DFT results

Crystal	Symmetry	System	Functional	Remark	Result
NiAuS<sub>2</sub>	P6<sub>3</sub>/mmc	-	DFT-r2SCAN	-	abs(m<sub>spin</sub>) on Ni (SOC) 0.79 Bohr magnetons
Sr<sub>4</sub>Nb<sub>3</sub>VO<sub>12</sub>	Im-3m	-	r2SCAN+U	metallic, and in good metals electrons carry most of the heat	bulk/shear modulus ratio 1.77; longitudinal speed of sound 7.29 km/s; shear-wave speed c<sub>s</sub> 4.14 km/s; mean sound speed 4.60 km/s; Debye temperature 584 K; κ<sub>L</sub>,min 1.6 W/(m K)
CuHg<sub>2</sub>Te<sub>3</sub>	Imm2	-	r2SCAN+rVV10	-	crystallographic density D<sub>x</sub> 7.65 g/cm3; energy relative to the most stable decomposition products 22 meV per atom; energy of cohesion 2.30 eV atom⁻¹; D(E<sub>F</sub>) 0.44 per eV per atom
SrBi4Fe5O15	P1	-	r2SCAN+U	-	E above hull 37 meV per atom; crystallographic density D<sub>x</sub> 7.23 g/cm3; ΔE<sub>f</sub> with SOC -1.573 eV atom⁻¹
RbRh(PO<sub>4</sub>)<sub>2</sub>	C2/m	-	DFT-HSE06	-	calculated band gap 1.1 eV
C<sub>14</sub>H<sub>8</sub>Cl<sub>4</sub>N<sub>2</sub>OS	P-1	-	r2SCAN+rVV10	-	calculated band gap 1.2 eV
Hf<sub>4</sub>GaSi	P4/mcc	-	DFT-r2SCAN	metallic, and in good metals electrons carry most of the heat	bulk/shear modulus ratio 1.48; longitudinal speed of sound 4.69 km/s; shear-wave speed c<sub>s</sub> 2.80 km/s; mean sound speed 3.10 km/s; Debye temperature 345 K; κ<sub>L</sub>,min 0.80 W/(m K)
double perovskite Ba<sub>2</sub>MnMoO<sub>6</sub>(110)	-	-	r2SCAN+U	-	surface ionization potential 4.7 eV
TiCd	P4/nmm	-	DFT-r2SCAN	-	position of the reflectivity dip 440 nm; reflectivity at the dip 52 %
YScIr(001)	Pnma	d<sub>slab</sub> = 12.8 Å	HSEsol	-	density of states within about 0.2 eV of the Fermi energy 0.698 states/eV per atom
Ca<sub>2</sub>Ir	C2/m	-	DFT-r2SCAN	-	ρ × λ (worst axis) 64.2 ×10⁻¹⁶ Ω m²
Cu<sub>5</sub>V<sub>2</sub>O<sub>9</sub>	P-6m2	-	r2SCAN+U	the magnetic order is undecided	total magnetic moment per atom 0.0 μB/atom
Cs<sub>2</sub>Ni<sub>3</sub>S<sub>4</sub>	Fmmm	at 300 kelvin	DFT-r2SCAN	-	phonon thermal conductivity 2.9 W/(m K); lattice thermal conductivity κ<sub>pure</sub> of isotopically pure material 3.0 W/(m K); lattice contribution to the thermal conductivity with 100 nm grains 2.4 W/(m K); lattice heat diffusivity 1.9 mm²/s; C<sub>V</sub> per unit volume 1.53 MJ/(m³ K); heat-capacity-weighted anharmonic linewidth (% of frequency) 1.3
BaMg<sub>3</sub>Ag<sub>2</sub>	C2/m	-	DFT-r2SCAN	-	V<sub>zz</sub> at the Ba nucleus -4.82 ×10²¹ V/m²; asymmetry parameter η of the Ba EFG tensor 0.16; size of the Ba NMR quadrupolar coupling C<sub>Q</sub> 27.5 MHz; highest-frequency Ba NQR line 13.8 MHz
NaSrFeF6	P212121	-	DFT-HSE06	-	largest unsigned sphere-projected magnetic moment among iron sites 4.12 Bohr magnetons
PtS<sub>2</sub>Cl<sub>2</sub>	C2/m	-	HSE06+D3	-	calculated smallest direct gap 1.407 eV